First-principles data

Li2CaY3S6 (C2/m)
functional: vdW-DF-cx
unit-cell volume (Z = 2): 492.3 Å³

trigonal ordered Ge0.25Si0.75O2 (P3)
functional: SevenNet-0 (machine-learned potential)
unit cell volume: 200.2 Å³
number of atoms in the cell: 12

δ-AuSn
functional: MACE-MPA-0 (machine-learned potential)
unit cell volume (4 atoms): 95.39 Å³

orthorhombic In4GaP3As2 (Imm2)
functional: GGA-PBEsol
unit-cell volume: 505.7 Å³
number of atoms in the cell: 20

trigonal PbGeP2 (P3m1)
functional: PBE+D3(BJ)
volume of the conventional unit cell: 107.4 Å³
number of formula units Z: 1

orthorhombic Ti5Hf (Amm2)
functional: GGA-PBEsol
volume of the conventional unit cell (Z = 2): 210.0 Å³

Sn3Pb2Si3 (P3m1)
functional: HSE
unit cell volume: 242.1 Å³
number of formula units Z: 1

monoclinic Cs4AuTlSn3 (Cc)
functional: GGA-PBE
unit cell volume (Z = 4): 1636 Å³
volume per atom: 45.44 Å³

Sr2SnSbP (Cm)
functional: GGA-PBEsol
volume of the conventional unit cell: 603.3 Å³
number of formula units Z: 4

orthorhombic Sc3Ti2GaCo6 (Immm)
functional: PET-OMat-S (machine-learned potential)
conventional cell volume (24 atoms): 333.4 Å³

cubic Cs2NaYH6 (Fm-3m)
functional: r²SCAN
volume of the conventional unit cell: 791.6 Å³
number of atoms in the cell: 40
volume per atom: 19.79 Å³

monoclinic YAl2N3 (Cm)
functional: PET-OMat-S (machine-learned potential)
unit cell volume: 311.6 Å³
number of atoms in the cell: 24
volume per atom: 12.98 Å³

Cu2CaCl4 (P-42m)
functional: MS-B86bl
volume of the conventional unit cell (Z = 1): 186.1 Å³
volume per atom: 26.59 Å³

monoclinic Sr2ZnTeO6 (C2/m)
functional: PET-OMat-S (machine-learned potential)
unit-cell volume: 261.8 Å³
number of atoms in the cell: 20
volume per atom: 13.09 Å³

rhombohedral lithium hexachloroiridate(IV) (R-3)
functional: rev-vdW-DF2
unit cell volume (hexagonal axes): 551.9 Å³
number of formula units Z: 3

tetragonal Cs2CaBr4 (I4/mmm)
functional: r²SCAN+rVV10
conventional cell volume (14 atoms): 563.9 Å³
volume per atom: 40.28 Å³